Compound, Space group, Theory, Remark, Result
Janus SnSeS, "P3m1, No. 156", r2SCAN + SOC, "The undoped crystal's own electrons and holes change the coefficient by 10 μV/K or more up to 10¹⁸ per cm³ at 900 K, and the second set's often at heavier doping and lower temperature too. Those values hang on the gap, and on giving electrons and holes the same relaxation time. r2SCAN usually makes a gap too narrow. HSE06 gives these bands a gap of 1.48 eV", carrier concentration n = p in the undoped material at 600 K 4.2e+15 per cm³; carrier concentration n = p in the undoped material at 900 K 3.2e+17 per cm³
Ag5Au2Zn5, "C2/m, No. 12", r²SCAN, -, spectral reflectance R(λ) at 450 nm 60 %; spectral reflectance R(λ) at 550 nm 74 %; spectral reflectance R(λ) at 633 nm 84 %; spectral reflectance R(λ) at 650 nm 85 %